First-principles data

Within r2SCAN, Cu4Pt3 (space group R3) is found to have a L* value of 83, a CIE 1976 a* coordinate of 1, a color parameter b* of 3 and a metric chroma C*ab of 3. NaNpRb2Se4 (space group P2/m) was studied in r²SCAN+rVV10, where its size of the spin moment per neptunium atom with spin-orbit interaction included equals 2.42 μB and its size of the spin moment per selenium atom with spin-orbit interaction included equals 0.12 μB. Within r²SCAN+rVV10 with HSE06 band edges, R-3m RbLaSe2 (0001)/Pnma barium disilicate (100) is found to have a valence-band edge of the film above that of the substrate of 2.34 eV and a conduction-band edge of the film above that of the substrate of -1.47 eV. Ca4ClIN2 (space group P-6m2) (-3% strain along the [11-20] axis, no transverse cell relaxation) was studied in evGW@r²SCAN, where its calculated direct gap Eg,dir equals 4.227 eV. F4La2LiO8Ta2Y (space group P-1) was studied in r2SCAN, where its magnetic moment equals 0.00 μ_B/atom. Within r²SCAN+U, CaLa3Mn4O12 (space group Pm) is found to have a lanthanum 5d occupation number per atom of 1.1, a normalized first moment of the occupied La 5d projected density of states about EF of -4.34 eV, a lanthanum 4f occupation number per atom of 0.2, a normalized first moment of the occupied La 4f projected density of states about EF of -3.38 eV, a manganese 3d occupation number per atom of 4.9 and a normalized first moment of the occupied Mn 3d projected density of states about EF of -4.52 eV. Within r2SCAN, MgNaScSe3 (space group R3m) is found to have a theoretical density of 3.80 g cm⁻³, an E_compound − E_competing phases of 26 meV atom⁻¹ and a cohesive energy Ec of 4.10 eV atom⁻¹. Conduction electrons in gallium niobate (space group C2/m) was studied in r²SCAN + SOC, where its thermopower at 600 K for a doping level of 1e+18 cm⁻³ equals -742 μV/K, its thermopower at 600 K for a doping level of 1e+19 cm⁻³ equals -543 μV/K, its thermopower at 600 K for a doping level of 1e+20 cm⁻³ equals -346 μV/K and its thermopower at 600 K for a doping level of 1e+21 cm⁻³ equals -160 μV/K. CaCo2In3 (space group Cmcm) was studied in r2SCAN, where its logarithmic volume derivative of the magnetic moment equals 0.64 and its bulk modulus under hydrostatic loading equals 52.7 GPa. BaFeS5Sm2 (space group I4/mcm) was studied in r2SCAN, where its TMF (4f moments excluded) equals 271 K, its paramagnetic Curie temperature θp with 4f moments omitted equals 271 K and its bandwidth of spin-wave excitations equals 70 meV. CaHgO2 (space group P6_3/mmc) was studied in MACE-MPA-0 (machine-learned potential), where its lowest zone-centre optic mode frequency (negative when imaginary) equals 21.38 cm-1. nickel(II) thiocyanate (space group C2/m) was studied in r²SCAN+rVV10, where its heat of formation equals 0.10 eV atom⁻¹. As measured, it has a formation enthalpy of 22.8 kcal/mol (298 K).